Computed values

r2SCAN gives CdZn<sub>7</sub>Se<sub>8</sub> (F-43m) a mean linear thermal expansion (1000 K) of 8.4 ppm/K and a mean linear thermal expansion (1300 K) of 8.4 ppm/K.

r2SCAN and r2SCAN+rVV10 predicts that WMoSe<sub>4</sub> (P-3m1) has an electronic permittivity of 12.3, an ionic permittivity of 0.22, a refractive index of 3.51, a birefringence of 1.338, a reflectance below the gap of 0.309 and an electronic polarisability of 23.4 Å³ per formula unit.

r2SCAN+rVV10 predicts that Fr<sub>2</sub>AgAmI<sub>6</sub> (Fm-3m) has a states at the Fermi level per eV per atom of its element (Ag 4d) of 0.15, a states at the Fermi level per eV per atom of its element (Am 6d) of 0.036, a states at the Fermi level per eV per atom of its element (Am 5f) of 3.42 and a states at the Fermi level per eV per atom of its element (I 5p) of 0.29.

r2SCAN predicts that La<sub>2</sub>NiAl<sub>10</sub> (I4/mmm) has an electrons per atom (filled shells, La 5d) of 2.3, a band centre from the Fermi level (filled shells, La 5d) of -2.70 eV, an electrons per atom (filled shells, La 4f) of 0.2, a band centre from the Fermi level (filled shells, La 4f) of -1.50 eV, an electrons per atom (filled shells, Ni 3d) of 8.9 and a band centre from the Fermi level (filled shells, Ni 3d) of -2.58 eV.

r2SCAN+rVV10 predicts that Rb<sub>2</sub>NbSBr<sub>5</sub> (I4mm) has a mean Bader basin volume (Rb) of 28.1 Å³, a mean Bader basin volume (Nb) of 12.3 Å³, a mean Bader basin volume (S) of 33.2 Å³ and a mean Bader basin volume (Br) of 35.8 Å³.

r2SCAN+rVV10 predicts that Fm-3m Mg<sub>2</sub>Si(110) on top of Fm-3m Xe(110), fit 3 has a work of separation of 0.165 J/m², a shortest distance across of 3.56 Å and an interface dipole of 0.919 eV.

DD-RSH-CAM gives pseudobrookite-type Sc<sub>2</sub>TiO<sub>5</sub> a theoretical band gap of 6.50 eV.

HISS gives SnZrMoSe<sub>6</sub> (P3m1) a theoretical band gap of 0.00 eV.

AMSET without the carriers' screening of phonons (r2SCAN's bands fitted to HSE06's, with spin-orbit coupling) gives wurtzite LaN (P6<sub>3</sub>mc) a share of polar phonons in the pure crystal's scattering of holes at 600 K of 84 %, a ratio of the best axis's peak power factor with holes at 600 K by AMSET to the worst axis's at that doping of 1.1, a peak power factor with holes at 600 K by AMSET along the best axis of 8.3 μW/(cm K²), a conductivity with 10¹⁹ holes per cm³ at 600 K by AMSET of 7 S/cm and a mobility with 10¹⁹ holes per cm³ at 600 K by AMSET of 5 cm²/(V s).

r2SCAN + SOC predicts that CaAu<sub>2</sub>SnSe<sub>4</sub> (I222) has a undoped Seebeck coefficient (a, 600 K) of -886 μV/K, a undoped Seebeck coefficient (a, 900 K) of -503 μV/K, a undoped Seebeck coefficient (b, 900 K) of 164 μV/K, a undoped Seebeck coefficient (c, 600 K) of 403 μV/K and a undoped Seebeck coefficient (c, 900 K) of 330 μV/K.

r2SCAN predicts that NdNi2In (Pmma, orthorhombic) has a phonon energy below which half of the resistivity at 77 K lies of 11 meV.

r2SCAN+rVV10 predicts that La<sub>4</sub>YAs<sub>5</sub> (I4/m) has a states at the Fermi level per eV per atom of its element (La 5d) of 0.024, a states at the Fermi level per eV per atom of its element (La 4f) of 0.009, a states at the Fermi level per eV per atom of its element (Y 4d) of 0.018, a states at the Fermi level per eV per atom of its element (As 4s) of 0.00 and a states at the Fermi level per eV per atom of its element (As 4p) of 0.035.

r2SCAN gives Sr6CaSn(BO3)6 (R-3) a quadrupole coupling size (Ca) of 1.66 MHz, a highest NQR line (Ca) of 0.356 MHz, a field gradient Vzz (Sn) of 2.62 ×10²¹ V/m², a field gradient's asymmetry (Sn) of 0.00, a field gradient Vzz (B) of 2.65 ×10²¹ V/m² and a field gradient's asymmetry (B) of 0.36.

r2SCAN predicts that SrIrIn<sub>3</sub>Ga (Pmma) has a unscreened plasma energy of free electrons of 3.26 eV, a least unscreened plasma energy over polarisations of 2.31 eV, a lowest plasmon of 12.72 eV, a sunlight absorbed by an opaque piece of 43 %, a daylight through a 10 nm film of 17 % and a width of hyperbolic range of 0.00 eV.

r2SCAN gives Pr<sub>3</sub>Si<sub>2</sub>O<sub>7</sub>Cl<sub>3</sub> (P2<sub>1</sub>) (remark: signs depend on the cell's orientation) a piezoelectric strain coefficient (d34) of -7.3 pC/N and a piezoelectric strain coefficient (d36) of -3.1 pC/N.

r2SCAN predicts that La<sub>2</sub>Ir<sub>2</sub>Al (C2/c) has a resistivity times mean free path along worst axis of 38.7 ×10⁻¹⁶ Ω m².

r2SCAN+U shifted to the HSE06 gap predicts that Ce<sub>3</sub>BiO<sub>4</sub>Cl<sub>4</sub> (Pmm2) has a refractive index at 589 nm (along a) of 2.05, a refractive index at 589 nm (along b) of 2.05 and a refractive index at 589 nm (along c) of 2.00.

r2SCAN predicts that LaCuSnS<sub>3</sub> (P2<sub>1</sub>/m) has an energy above hull of 76 meV/atom, a cohesive energy of 4.55 eV/atom, a density of 4.82 g/cm³ and a formation energy with spin-orbit coupling of -1.223 eV/atom.

r2SCAN predicts that Na<sub>2</sub>ZnSnGe<sub>4</sub> (Cc) has a formation energy of -0.12 eV/atom.

r2SCAN shifted to the HSE06 gap predicts that TlZrS<sub>2</sub>F (P2<sub>1</sub>/m) has a refractive index at long wavelengths of 2.47, an electronic permittivity of 6.10, a refractive index at 589 nm of 2.73, a birefringence at long wavelengths of 0.452, a birefringence at 589 nm of 0.679 and an onset of direct absorption at 1 per μm of 2.33 eV.

r2SCAN+rVV10 with HSE06 band edges gives a Te-on-Zn antisite (Te<sub>Zn</sub>) in Zn<sub>2</sub>TeSe (Cm) (2a site (0.24, 0, 0.75), most favorable growth conditions for the defect) a formation energy with Fermi level at valence band top (charge +2) of 1.35 eV, a formation energy with Fermi level at valence band top (charge +1) of 1.49 eV, a formation energy with Fermi level at valence band top (charge 0) of 2.21 eV, a formation energy with Fermi level at valence band top (charge -1) of 3.63 eV and a formation energy with Fermi level at valence band top (charge -2) of 5.31 eV.

r2SCAN+rVV10 predicts that C2/c V<sub>2</sub>Se<sub>9</sub>(110) on top of C2/m Ga<sub>2</sub>O<sub>3</sub>(100) has a work of separation of 0.235 J/m², a shortest distance across of 2.05 Å and an interface dipole of 0.218 eV.

r2SCAN gives MgPdSi (P2<sub>1</sub>/c) a quadrupole coupling size (Pd) of 34.7 MHz, a highest NQR line (Pd) of 9.47 MHz, a field gradient Vzz (Si) of 2.33 ×10²¹ V/m² and a field gradient's asymmetry (Si) of 0.22.

r2SCAN gives InAlSb<sub>2</sub> (P-4m2) an electronic permittivity by r2SCAN of 11.98.